Computed values

## P₃S₃O₂ in I4/mmm, no. 139
DFT-LDA results
remark: doubtful: it includes the strain energy of another functional's geometry
formation energy per atom: -0.44 eV atom⁻¹

## TiTa₂O₆ in C2/m, no. 12
r²SCAN results
formation energy per atom: -3.03 eV atom⁻¹

## PNO2Cl6 in C2/m
rev-vdW-DF2 results
formation energy per atom: -0.43 eV atom⁻¹

## Ac2RuO6 in P21/c
r²SCAN results
formation energy per atom: -2.54 eV atom⁻¹

## KCuRhBr₆ in C2, no. 5
r2SCAN+rVV10 results
formation energy per atom: -0.77 eV atom⁻¹

## SrGa2O4 in Ama2
r²SCAN results
formation energy per atom: -2.43 eV atom⁻¹

## In₅AlN₃Sb₃ in P3m1, no. 156
r²SCAN results
formation energy per atom: 0.06 eV atom⁻¹

## Pt₅In₃ in Pbam, no. 55
r2SCAN+rVV10 results
remark: doubtful: it includes the strain energy of another functional's geometry
formation energy per atom: -0.50 eV atom⁻¹

## C₁₁H₈Cl₂N₂OS in P1̄, no. 2
r2SCAN+rVV10 results
formation energy per atom: -0.12 eV atom⁻¹

## TaTiSi₂ in Pmc2₁, no. 26, 2 + 2 superlattice
RPA@r2SCAN results
formation energy per atom: -0.55 eV atom⁻¹

## NiTe₂ in Pa3̄, no. 205
OFR2 results
remark: doubtful: it includes the strain energy of another functional's geometry
formation energy per atom: -0.20 eV atom⁻¹
observed: NiTe2 (P-3m1): formation enthalpy = -21 kcal/mol (298 K)

## Pd₂CuAu₂ in C2/m, no. 12
r²SCAN results
formation energy per atom: -0.10 eV atom⁻¹

## Fe₂Co₃Ge in P3̄m1, no. 164
HSE results
formation energy per atom: -0.40 eV atom⁻¹

## Sb₂OSeS in C2/m, no. 12
r2SCAN+rVV10 results
formation energy per atom: -0.69 eV atom⁻¹

## K₂PaIrO₆ in Fm3̄m, no. 225
r²SCAN results
formation energy per atom: -2.28 eV atom⁻¹

## Y₂PdSi₃ in Fmmm, no. 69
r²SCAN results
formation energy per atom: -0.97 eV atom⁻¹